Task: estimate the PBEsol result for Si with 3 Si atom(s) removed and 1 Ga atom(s) added (configuration 962460).
Answer: energy difference ΔE with respect to the starting configuration -0.05 eV